Computed values

r2SCAN meta-GGA gives BaCu<sub>2</sub>Al (P6<sub>3</sub>/mmc) an unscreened Drude plasma frequency ħω_p of 4.93 eV, a smallest principal Drude plasma energy ħω_p of 2.20 eV, a lowest-energy plasmon of 2.91 eV, an above-plasmon transparency window width of 0.00 eV, a plasmonic quality factor −ε<sub>1</sub>/ε<sub>2</sub> at 633 nm of 1.0 and a fraction of incident sunlight absorbed by an opaque specimen of 38 %. r2SCAN+rVV10 shifted to the HSE06 gap predicts that SbH<sub>3</sub>C<sub>2</sub>O<sub>4</sub>F<sub>6</sub> (Cc) has a threshold energy for direct absorption of 1 per micrometer of 5.39 eV, a calculated optical absorption onset relative to E<sub>g</sub> of 0.11 eV, a threshold energy for direct absorption of 10 per micrometer of 6.34 eV, a direct contribution to the absorption coefficient at 589 nm of 0.00 per μm and a theoretical maximum power conversion efficiency of a 0.5 μm thick solar cell from direct absorption of 0.0 %. HSE06 hybrid DFT predicts that Ca<sub>2</sub>Ni<sub>3</sub>CuSiGe (P3m1) has a formation energy per atom of -0.4 eV per atom. r2SCAN meta-GGA predicts that In<sub>2</sub>IrO<sub>6</sub> (Pnnm) has an average net Bader charge per In atom of 2.01 e, an average net Bader charge per Ir atom of 2.31 e and an average net Bader charge per O atom of -1.06 e. OFR2 gives antimony replacing germanium (Sb<sub>Ge</sub>) (next to 3 Ge and 1 Si) in SiGe (Cmc2<sub>1</sub>) (site fraction 1/18) (remark: doubtful: it includes the strain energy of another functional's geometry) a substitution energy of 0.8 eV. r2SCAN meta-GGA gives SrDy<sub>2</sub>O<sub>4</sub> (Pnma) an rms vibrational amplitude of strontium along a single axis at T = 0 K of 0.040 Å, an rms vibrational amplitude of dysprosium along a single axis at T = 0 K of 0.030 Å and an rms vibrational amplitude of oxygen along a single axis at T = 0 K of 0.057 Å. HISS predicts that LaAuS<sub>2</sub> (Pmma) has a transverse wave speed c<sub>T</sub> in a polycrystalline solid of 2.012 km s⁻¹ and a Debye temperature from elastic wave velocities of 227.3 K. PET-MAD-S 1.6 (machine-learned potential) gives ScCu<sub>4</sub>Cd (F-43m) (remark: without LO-TO splitting) a highest phonon wavenumber at q = 0 (without LO–TO splitting) of 308 cm^-1. r2SCAN meta-GGA predicts that ScTiZnAl (I-4m2) has a main component V<sub>zz</sub> of the EFG tensor at Al of -2.18 ×10²¹ V/m², an EFG asymmetry parameter η at the Al site of 0.05, an Al NQCC (absolute value) of 7.74 MHz and a maximum aluminum nuclear quadrupole resonance (NQR) frequency of 2.32 MHz. r2SCAN meta-GGA gives MgMnCo (P4mm) an average net Bader charge per Mg atom of 1.21 e, an average net Bader charge per Mn atom of -0.16 e and an average net Bader charge per Co atom of -1.06 e. r2SCAN meta-GGA predicts that Ir3Hf on amorphous Al2O3 (remark: a learned potential made the glass) has a vacuum work function of the separated metal slab of 4.180 eV and an unrelaxed work of separation of 2.303 J/m^2. optB88-vdW gives wolframite-type magnesium tungstate a single-crystal elastic constant C33 of 280 GPa, a single-crystal elastic constant C44 of 75.0 GPa and a single-crystal elastic constant C66 of 44.1 GPa. r2SCAN meta-GGA predicts that Cu<sub>2</sub>Au<sub>8</sub>In (C2/m) has a first-neighbor distance r(Cu–Au) of 2.68 Å and a first-neighbor distance r(Au–In) of 2.81 Å. r2SCAN meta-GGA gives K2ZnSi2O6 (C2221) (at 600 K) a κ<sub>ph</sub> of 1.1 W/mK, a lattice thermal conductivity without isotope scattering of 1.1 W/mK, a κ<sub>ph</sub> with boundary scattering for 100 nm grains of 1.0 W/mK, a phononic thermal diffusivity of 0.41 mm²/s, a C<sub>V</sub> per unit volume of 2.59 MJ/(m³ K) and an anharmonic phonon linewidth as a percentage of phonon frequency (weighted by heat capacity) of 7.7. r2SCAN meta-GGA gives LaMn<sub>4</sub>Si<sub>2</sub> (P4<sub>2</sub>/mnm) a shear elastic modulus of 63.7 GPa, an elastic modulus of 151 GPa, a ν of 0.19, a theoretical density of 5.66 g/cm3, an incompressibility K of 80.2 GPa and a universal elastic anisotropy index of 0.28. r2SCAN+rVV10 gives C<sub>12</sub>H<sub>12</sub>Cl<sub>3</sub>FN<sub>4</sub>O<sub>3</sub>S (P1) an effective electron mass at 8° to the [11−1] direction of 4.3 m_e, an effective electron mass at 13° to the [1−10] direction of 14 m_e and an effective electron mass at 13° to the [111] direction of 18 m_e. SevenNet-l3i5 (machine-learned potential) predicts that lanthanum replacing strontium (La<sub>Sr</sub>) in Ba<sub>3</sub>SrPt (R-3m) (site fraction 1/7) has a substitution energy of 0.8 eV. optB86b-vdW predicts that Hf(SO4)2 (P-3m1) has a formation energy per atom of -2.0 eV per atom. strained cells' levels (r2SCAN, without spin-orbit coupling) gives Bi<sub>4</sub>Ga<sub>2</sub>S<sub>9</sub> (P-3c1) a deformation potential constant for holes of 1.9 eV. r2SCAN meta-GGA predicts that YScPdCu (F-43m) has a plasma frequency of 5.54 eV, an rms electron group velocity at E<sub>F</sub> of 5.67 ×10⁵ m/s and an electrical resistivity times electron MFP of 9.50 ×10⁻¹⁶ Ω m². BLYP predicts that Ca<sub>2</sub>Ir<sub>4</sub>ZnSn<sub>3</sub> (P-4m2) (remark: doubtful: it includes the strain energy of another functional's geometry) has a formation energy per atom of -0.4 eV per atom. r2SCAN meta-GGA predicts that ScHfN2 (I41/amd) has a r2SCAN square-wire resistivity ρ (w = 8 nm, T = 300 K) of 20.0 μΩ cm. r2SCAN meta-GGA predicts that Ba<sub>3</sub>Sr<sub>2</sub>InAl<sub>5</sub> (P-6m2) has a partial DOS of Ba 5d states at E<sub>F</sub> per eV and Ba atom of 0.63, a partial DOS of Sr 4d states at E<sub>F</sub> per eV and Sr atom of 0.42, a partial DOS of In 5s states at E<sub>F</sub> per eV and In atom of 0.005, a partial DOS of In 5p states at E<sub>F</sub> per eV and In atom of 1.53 and a partial DOS of Al 3p states at E<sub>F</sub> per eV and Al atom of 0.37. HSE06 hybrid DFT predicts that a neutral hafnium vacancy (V<sub>Hf</sub>) (site 2 of 2) in Hf<sub>2</sub>InN (R3m) (pure-element reservoirs, 28-atom supercell) (remark: doubtful: it includes the strain energy of another functional's geometry) has an E<sub>f</sub> of 2.6 eV.